Computed values

| Formula | Space group | Method | Remark | Result |
|---|---|---|---|---|
| Ga8CoDy2 | P4/mmm, no. 123 | GGA-PBE | - | unit cell volume 200.0 Å³; number of atoms in the cell 11; volume per atom 18.18 Å³ |
| Zr2WMoS8 | Pm | GFN1-xTB (tight binding) | doubtful: it relaxed to a cell whose proportions differ from the given one's by over 8% | unit cell volume 229.5 Å³; number of formula units Z 1; volume per atom 19.12 Å³ |
| Pt9Co2Mn | P4/mmm, no. 123 | HSE03 | - | cell volume 177.4 Å³; number of formula units Z 1 |
| Ba2Te7O16 | P2, no. 3 | HSE06 hybrid DFT | - | unit cell volume (25 atoms) 510.0 Å³ |
| ZnYGe | P6_3/mmc, no. 194 | r2SCAN meta-GGA | - | volume of the conventional unit cell 241.4 Å³; number of formula units Z 4 |
| VZr4CN4 | I4mm, no. 107 | GGA-PBEsol | - | unit cell volume 228.3 Å³; number of atoms in the cell 20 |
| L12 FeNi3 | Pm-3m, no. 221 | PET-OMat-S (machine-learned potential) | - | volume of the conventional unit cell (4 atoms) 44.03 Å³ |
| AlI3 | P2_1/c, no. 14 | r2SCAN+D4 | - | cell volume (16 atoms) 680.6 Å³ |
| InYO2S | P4mm, no. 99 | SevenNet-l3i5+D3(BJ) (machine-learned potential) | - | volume of the unit cell 88.45 Å³; number of atoms in the cell 5; volume per atom 17.69 Å³ |
| InHg10Ba3 | Immm, no. 71 | r2SCAN+rVV10 | - | cell volume 777.8 Å³; number of formula units Z 2 |
| ZnMg4O5 | C2/m, no. 12 | MACE-MPA-0 (machine-learned potential) | - | unit cell volume 194.8 Å³; number of formula units Z 2 |
| DyLiS2 | P6_3/mmc, no. 194 | vdW-DF3-opt2 | - | cell volume V 165.6 Å³; number of formula units Z 2 |